First-principles data

Cmc2_1 Ge2ON2(100) on top of R-3 CaPtF6(01-12) | r2SCAN+rVV10 | work of separation W_sep 1.63 J m-2 | shortest interfacial contact distance 1.89 Å | interfacial dipole shift 2.09 eV
I-42d ZnSnAs2(110) on top of P-4m2 InGaP2(100) [zincblende (110)] | r2SCAN+rVV10 | ideal work of separation 1.74 J m-2 | shortest interfacial contact distance 2.32 Å | potential step due to the interface dipole -0.21 eV
Amm2 KNbO3(100) on top of Fm-3m MgSe(100), fit 2 | r2SCAN+rVV10 | work of separation W_sep 0.457 J m-2 | shortest interfacial contact distance 2.14 Å
Pnma Sb2S3(101) on Fm-3m BaF2(111), fit 3 | r2SCAN+rVV10 | work of separation W_sep 0.232 J m-2 | shortest interfacial contact distance 2.15 Å | interfacial dipole shift 0.653 eV
Mo(110) on MoN(10−10) (δ-MoN structure) | r2SCAN+rVV10 | work of separation W_sep 4.04 J m-2 | adhesion work (no more than twice the surface energy of the metal) 4.04 J m-2 | contact angle θ 78.6 deg | interface distance d_int 1.62 Å
P6/mmm TaB2(10-12) on top of P4/nmm BaHBr(001) | r2SCAN+rVV10 (remark: this method failed a lab check: work of separation) | work of separation W_sep 0.79 J m-2
F-43m ZnS(110) on top of C2/c Y2MoO6(100) | r2SCAN+rVV10 | work of separation W_sep 0.52 J m-2 | shortest interfacial contact distance 2.02 Å | interfacial dipole shift 0.84 eV
R-3 Mo3Te4(11-20) on top of P-4m2 AlInP2(100) [zincblende (110)] | r2SCAN+rVV10 (remark: this method failed a lab check: work of separation) | work of separation W_sep 0.544 J m-2
F-43m AlAs(110) on top of I4/mmm Ba2ZnN2(001) | r2SCAN+rVV10 | work of separation W_sep 0.546 J m-2 | shortest interfacial contact distance 3.43 Å | interfacial dipole shift 3.00 eV
Fm-3m Co(100) on Fm-3m SrO(100) | r2SCAN+rVV10 (remark: this method failed a lab check: work of separation) | work of separation W_sep 0.992 J m-2
P42/mnm MoO2(101) on P42/mnm Bi2MgO6(101) | r2SCAN+rVV10 (remark: this method failed a lab check: work of separation) | work of separation W_sep 5.07 J m-2
I41md TaP(101) on P63/mmc WSe2(0001) | r2SCAN+rVV10 (remark: this method failed a lab check: work of separation) | work of separation W_sep 0.474 J m-2
I4/mcm Zr2Si(101) on top of P6_3mc GaN(10-10) | r2SCAN+rVV10 (remark: this method failed a lab check: work of separation) | work of separation W_sep 2.68 J m-2
R-3m Ba3V2O8(01-12) on F-43m GaAs(110) | r2SCAN+rVV10 | work of separation W_sep 0.836 J m-2 | shortest interfacial contact distance 2.02 Å | interfacial dipole shift -2.07 eV
P2_1/c Ba2TiO4(10-1) on top of Cmcm Ta3N5(001) | r2SCAN+rVV10 | work of separation W_sep 1.79 J m-2 | shortest interfacial contact distance 1.92 Å | interfacial dipole shift -0.949 eV
P6_3/mmc BaAgP(10-12) on top of Pnma GeSe(100), fit 2 | r2SCAN+rVV10 | work of separation W_sep 0.878 J m-2 | shortest interfacial contact distance 2.40 Å | interfacial dipole shift -1.15 eV
I4/mmm In(001) on top of Im-3m Mo(110), fit 3 | r2SCAN+rVV10 | work of separation W_sep 2.68 J m-2 | shortest interfacial contact distance 2.81 Å | Φ(In) − Φ(Mo) -0.676 eV
Pn-3m Cu2O(111) on top of P6_3/m Ba4Ta2O9(0001) | r2SCAN+rVV10 | work of separation W_sep 1.50 J m-2 | shortest interfacial contact distance 1.88 Å | interfacial dipole shift 3.16 eV
P-4m2 InGaAs2(100) [zincblende (110)] on top of P-3m1 HfSe2(0001) | r2SCAN+rVV10 | work of separation W_sep 0.24 J m-2 | shortest interfacial contact distance 3.27 Å | interfacial dipole shift -0.26 eV
Pnnm Pd2B(010) on Pnma YF3(111) | r2SCAN+rVV10 (remark: this method failed a lab check: work of separation) | work of separation W_sep 0.665 J m-2
P63/mmc Be(0001) on Cmcm BaPd(111), fit 3 | r2SCAN+rVV10 | work of separation W_sep 1.96 J m-2 | shortest interfacial contact distance 2.16 Å | Φ(Be) − Φ(BaPd) 2.75 eV
Pnma NiSi(111) on top of P4/mmm TiAl(101) | r2SCAN+rVV10 | work of separation W_sep 3.55 J m-2 | shortest interfacial contact distance 2.19 Å | Φ(NiSi) − Φ(TiAl) 0.11 eV
Fm-3m VH2(110) on top of P-42_1m AgYTe2(100) | r2SCAN+rVV10 (remark: this method failed a lab check: work of separation) | work of separation W_sep 0.861 J m-2
Fm-3m CoO(100) on top of Pm-3m ScF3(100) | r2SCAN+rVV10 | work of separation W_sep 0.35 J m-2 | shortest interfacial contact distance 2.13 Å | interfacial dipole shift -0.44 eV
bilayer of CdI2O6 | r2SCAN+rVV10 | ideal work of separation 0.897 J m-2 | tangential interface stiffness (K_t) 42.9 GPa/nm | vertical distance between the layers' facing surface atoms 1.386 Å
Ag(001) coating on Na2O(111) | r2SCAN+rVV10 (remark: this method failed a lab check: a work of adhesion's change between two substrates) | work of separation W_sep 0.51 J m-2 | adhesion work (no more than twice the surface energy of the metal) 0.51 J m-2 | contact angle θ 127 deg
P4/nmm BiOBr(001) on top of Pm-3m SrTiO3(100) | r2SCAN+rVV10 | work of separation W_sep 0.449 J m-2 | shortest interfacial contact distance 2.94 Å | interfacial dipole shift -0.807 eV
Pb(111) coating on KBr(001) | r2SCAN+rVV10 (remark: this method failed a lab check: a work of adhesion's change between two substrates) | work of separation W_sep 0.24 J m-2 | adhesion work (no more than twice the surface energy of the metal) 0.24 J m-2 | contact angle θ 119 deg
P6_3/mmc MoS2(0001) on top of Pnma SnSe(100) | r2SCAN+rVV10 | work of separation W_sep 0.363 J m-2 | shortest interfacial contact distance 3.38 Å | interfacial dipole shift 0.172 eV
Fm-3m HfN(100) on top of F-43m GaAs(110) | r2SCAN+rVV10 (remark: this method failed a lab check: work of separation) | work of separation W_sep 1.66 J m-2
R-3m Bi2GeTe4(0001) on P-3m1 La2O3(0001) | r2SCAN+rVV10 | work of separation W_sep 0.306 J m-2 | shortest interfacial contact distance 3.24 Å | interfacial dipole shift 0.119 eV
I41/amd Sn(110) on P21/m V2O5(001) | r2SCAN+rVV10 (remark: this method failed a lab check: work of separation) | work of separation W_sep 1.01 J m-2